Computed values

r2SCAN meta-GGA run on Ag2Au8Cu (C2/m, No. 12) finished: E above hull = 18 meV per atom, E_coh = 3.40 eV atom⁻¹, N(E_F) = 0.28 per eV per atom, unrenormalized Sommerfeld coefficient γ_0 = 7.2 mJ/(mol K²), density = 16.49 g/cm³, formation energy per atom including spin-orbit coupling = -0.040 eV atom⁻¹
r2SCAN meta-GGA run on F12Hg3NaRb4 (Im-3m, No. 229) finished: E above hull = 1 meV per atom, E_coh = 3.07 eV atom⁻¹, N(E_F) = 0.26 per eV per atom, unrenormalized Sommerfeld coefficient γ_0 = 12.2 mJ/(mol K²), density = 5.54 g/cm³, formation energy per atom including spin-orbit coupling = -2.264 eV atom⁻¹
r2SCAN meta-GGA run on Ga3ScZr5 (P63/mcm, No. 193) finished: E above hull = 43 meV per atom, E_coh = 5.04 eV atom⁻¹, N(E_F) = 0.77 per eV per atom, unrenormalized Sommerfeld coefficient γ_0 = 16.38 mJ/(mol K²), density = 6.55 g/cm³
r2SCAN meta-GGA run on NiRh2 (Cmcm) finished: E above hull = 39 meV per atom, E_coh = 5.14 eV atom⁻¹, N(E_F) = 1.34 per eV per atom, unrenormalized Sommerfeld coefficient γ_0 = 9.45 mJ/(mol K²), density = 11.34 g/cm³
r2SCAN meta-GGA run on AsNi5Sb (P4/mmm, No. 123) finished: E above hull = 12 meV per atom, E_coh = 4.27 eV atom⁻¹, N(E_F) = 0.77 per eV per atom, unrenormalized Sommerfeld coefficient γ_0 = 12.74 mJ/(mol K²), density = 9.07 g/cm³, formation energy per atom including spin-orbit coupling = -0.167 eV atom⁻¹
r2SCAN+rVV10 run on ClO4Rb2 (P42/mnm, No. 136) finished: E above hull = 53 meV per atom, E_coh = 3.10 eV atom⁻¹, N(E_F) = 0.22 per eV per atom, unrenormalized Sommerfeld coefficient γ_0 = 3.57 mJ/(mol K²), density = 2.83 g/cm³
r2SCAN meta-GGA run on Ga4Nb2Zr (I4/mmm, No. 139) finished: E above hull = 10 meV per atom, E_coh = 4.78 eV atom⁻¹, N(E_F) = 0.21 per eV per atom, unrenormalized Sommerfeld coefficient γ_0 = 3.43 mJ/(mol K²), density = 7.73 g/cm³
r2SCAN meta-GGA run on In6LaMg (P4/mmm, No. 123) finished: E above hull = 60 meV per atom, E_coh = 2.79 eV atom⁻¹, N(E_F) = 0.59 per eV per atom, unrenormalized Sommerfeld coefficient γ_0 = 11.20 mJ/(mol K²), density = 6.84 g/cm³